GGA-PBEsol run on Al4NAsBiSb (Pm) finished: unit cell volume = 381.2 Å³, number of atoms in the cell = 16
r²SCAN run on Ba4Nb3O12 (P63mc) finished: volume of the conventional unit cell (38 atoms) = 565.8 Å³
PBE+U run on ordered EuCl₀.₄Br₁.₆ (P4/n) finished: cell volume V = 948.0 Å³, number of atoms in the cell = 30
DFT-LDA run on Ti₃Mo (Immm) finished: unit cell volume (8 atoms) = 125.3 Å³, volume per atom = 15.67 Å³
r²SCAN run on Y₃AgZn₂ (P4/mmm) finished: volume of the conventional unit cell = 138.0 Å³, number of atoms in the cell = 6
r²SCAN run on Mg₂Fe₂Ge₂N (C2/m) finished: conventional cell volume (14 atoms) = 197.9 Å³
r²SCAN run on La₅Ti₂O₁₂ (C2/m) finished: volume of the conventional unit cell (38 atoms) = 576.5 Å³
r²SCAN run on Nb₄Au₃ (P6/mmm) finished: unit cell volume (Z = 1) = 124.9 Å³
CHGNet 0.3.0 (machine-learned potential) run on Fe (Fm3̄m) finished: unit-cell volume = 42.71 Å³, number of atoms in the cell = 4
r²SCAN run on La2MgIn (Pm-3m) finished: conventional cell volume = 501.6 Å³, number of atoms in the cell = 16, volume per atom = 31.35 Å³
r²SCAN run on Nb₂Mn₃Co (P6₃/mmc) finished: unit cell volume = 168.0 Å³, number of formula units Z = 2
r²SCAN run on Ac₂Ir₂In (P4/mbm) finished: unit cell volume = 260.0 Å³, number of formula units Z = 2
GGA-PBE run on FeNi₃Si₂ (P3̄m1) finished: unit-cell volume = 65.75 Å³, number of formula units Z = 1, volume per atom = 10.96 Å³
GGA-PBEsol run on Hf₃Au₃Zn₃Al₂Ga (P1̄) finished: unit cell volume = 399.3 Å³, number of formula units Z = 2
r2SCAN+rVV10 run on ScAl₄Bi₄ (Pm) finished: volume of the conventional unit cell (72 atoms) = 1835 Å³
PBE+D3(BJ) run on W₂S₃Te (Imm2) finished: unit cell volume = 464.3 Å³, number of formula units Z = 4